## Pd3CuSn8 (space group Pm-3m)
r2SCAN meta-GGA results
magnetic moment: 0.00 μB per formula unit

## LiRh2Pb (space group Fm-3m)
DFT (PBEsol) results
net magnetic moment: 0.00 μB per formula unit

## mozartite CaMnSiO₄(OH)
r2SCAN+U results
magnetic moment: 4.00 μB/formula unit

## Cs₂KOsO₆ (space group Imm2, #44)
r2SCAN meta-GGA results
total magnetic moment: 1.0 μB/formula unit

## ZnInAlTe4 (space group I-4)
r2SCAN+rVV10 results
total magnetic moment per formula unit: 0.00 μB

## Hf2CdC (space group P63/mmc)
r2SCAN meta-GGA results
magnetic moment: 0.00 μB/formula unit

## HfTi2Fe2Rh3Sn3 (space group Imm2)
r2SCAN meta-GGA results
magnetic moment per formula unit: 0.00 μB

## Cd₂MnS₃ (space group P6₃mc, #186)
vdW-DF-cx results
remark: not the ground state
total magnetic moment: 5.00 μB per formula unit

## Y₁₂Co₃₅AgB₂₄ (space group Cmmm, #65)
r2SCAN meta-GGA results
remark: the magnetic order is undecided
net moment: 0.90 μB per formula unit

## RuCo2Ni2 (space group C2/m)
HISS results
remark: another spin order may be lower
net moment: 7.42 μB/formula unit

## Sc₄SbTe₃ (space group P3̄m1, #164)
r2SCAN+rVV10 results
total magnetic moment per formula unit: 0.00 μB

## Rb2SiS3 (space group C2/m)
HSE06 hybrid DFT results
total spin moment: 0.00 μB/formula unit

## MnCoSi (space group P6₃/mmc, #194)
DFT-LDA results
remark: other calculations of this phase find no net moment
net moment per formula unit: 2.27 μB

## Ba₈Sr₇Ca₈GdTaMo₇O₄₈ (space group P1, #1)
r2SCAN meta-GGA results
remark: the magnetic order is undecided
net magnetic moment per formula unit: 7.00 μB

## β-Ti3Au (space group Pm-3n)
OFR2 results
magnetic moment per formula unit: 0.00 μB

## Ti6CN2 (space group P-31m)
HSE06 hybrid DFT results
remark: doubtful; another spin order may be lower
total spin moment: 1.86 μB/formula unit

## Ru₂Rh₂Co (space group Immm, #71)
r2SCAN meta-GGA results
remark: another spin order may be lower
total magnetic moment: 1.87 μB/formula unit

## RuFeO3 (space group R3m)
DFT (PBE) results
net magnetic moment: 0.00 μB/formula unit

## TiMn₂C (space group P4/nmm, #129)
r2SCAN meta-GGA results
net moment: 0.1 μB/formula unit

## Mn4HgS4Te (space group Cm)
r2SCAN meta-GGA results
remark: another spin order may be lower
magnetic moment: 20.0 μB/formula unit

## Ti₅Ge₃ (space group P6₃/mcm, #193)
SCAN results
net moment: 0.00 μB/formula unit

## CsRbO (space group Pnma, #62)
r2SCAN meta-GGA results
total spin moment per formula unit: 0.00 μB

## YTiF₆ (space group Fm3̄m, #225)
DFT (PBEsol) results
remark: another spin order may be lower
total spin moment: 1.00 μB/formula unit

## Y₂CoNi₄Si₃ (space group P4̄m2, #115)
DFT-LDA results
remark: another spin order may be lower
magnetic moment per formula unit: 1.83 μB